Simulation summary

When Cr$_{2}$SiB$_{2}$ [Cmmm, orthorhombic] is calculated with the RPA on formation and cohesion (on r²SCAN's orbitals), the formation energy by the RPA is -0.35 eV per atom and the cohesive energy by the RPA is 4.93 eV per atom. We ran the RPA on formation and cohesion (on r²SCAN's orbitals) on Fe$_{2}$CoAl [Immm, orthorhombic] (remark: from ferromagnetic hcp Co) and found that its formation energy by the RPA is -0.184 eV per atom.